Computed values

orthorhombic Ge1 Mg1 Ni1 [Pnma]
functional: r2SCAN meta-GGA
volume of the unit cell: 179.4 Å³
number of atoms in the cell: 12

In2B4N3Sb3 [P3m1]
functional: rVV10
cell volume (Z = 1): 198.1 Å³
volume per atom: 16.51 Å³

Dy2NiRuO6 [P21/c]
functional: r2SCAN meta-GGA
volume of the conventional unit cell (20 atoms): 223.6 Å³

rhombohedral Ga1 In1 Sb2 [R-3m]
functional: LAK
unit cell volume (hexagonal axes): 334.4 Å³
number of formula units Z: 3

La(OH)Se [P21/m]
functional: r2SCAN meta-GGA
unit cell volume: 158.2 Å³
number of formula units Z: 2

cubic Ho3 N4 Y1 [Pm-3m]
functional: GGA-PBEsol
unit cell volume: 111.9 Å³
number of formula units Z: 1
volume per atom: 13.99 Å³

monoclinic Cd1 Hg4 Te5 [P21]
functional: GGA-PBEsol
volume of the conventional unit cell: 2308 Å³
number of formula units Z: 6

Y2PS [P4/mmm]
functional: GGA-PBE
volume of the conventional unit cell (4 atoms): 87.67 Å³

Cu2GaS3 [Cc]
functional: HSE06 hybrid DFT
cell volume V: 446.6 Å³
number of atoms in the cell: 24
volume per atom: 18.61 Å³

trigonal Cr1 Mo2 N4 Ru1 [P3m1]
functional: r2SCAN meta-GGA
unit-cell volume (Z = 1): 75.68 Å³

BeCu2ZrS4 [P1]
functional: PET-MAD-S 1.6 (machine-learned potential)
unit cell volume (Z = 2): 281.8 Å³
volume per atom: 17.61 Å³

trigonal La2 N2 O1 Sr1 [P3m1]
functional: r²SCAN+rVV10
unit cell volume (Z = 1): 109.1 Å³

monoclinic C1 F1 La1 N2 [P21/m]
functional: r2SCAN meta-GGA
cell volume: 134.8 Å³
number of atoms in the cell: 10

tetragonal Ca1 Pd2 Y1 [P4/mmm]
functional: r2SCAN meta-GGA
unit cell volume (Z = 1): 86.68 Å³
volume per atom: 21.67 Å³

tetragonal Ba2 F11 Mn2 Rb1 [I4/mmm]
functional: r²SCAN+U
unit cell volume: 539.5 Å³
number of atoms in the cell: 32
volume per atom: 16.86 Å³

Sc2NiAl4Si2 [I4/mmm]
functional: GGA-PBEsol
unit-cell volume: 292.4 Å³
number of atoms in the cell: 18

monoclinic Cr2 Nb2 Ti3 [C2/m]
functional: GGA-PBEsol
conventional cell volume: 211.2 Å³
number of atoms in the cell: 14

tetragonal Cs9 Gd1 Te6 [I-4]
functional: GGA-PBE
volume of the unit cell (32 atoms): 1873 Å³

orthorhombic O6 Pb1 Sr1 Zr2 [Pmm2]
functional: r2SCAN meta-GGA
volume of the unit cell (Z = 1): 145.0 Å³
volume per atom: 14.50 Å³

monoclinic Cu2 Mn3 O8 [C2/m]
functional: r2SCAN meta-GGA
conventional cell volume (Z = 2): 260.0 Å³
volume per atom: 10.00 Å³

cubic Ba1 Bi1 Hg1 Na1 [F-43m]
functional: GGA-PBEsol
volume of the conventional unit cell (Z = 4): 513.0 Å³
volume per atom: 32.07 Å³

orthorhombic Ag1 F3 K2 [Immm]
functional: r²SCAN+SOC
cell volume V (12 atoms): 207.0 Å³

Mg3CdTe4 [Cm]
functional: GGA-PBE
conventional cell volume (16 atoms): 556.7 Å³

antiperovskite Sr3SnO [Pm-3m]
functional: HSE06 hybrid DFT
unit cell volume: 136.3 Å³
number of formula units Z: 1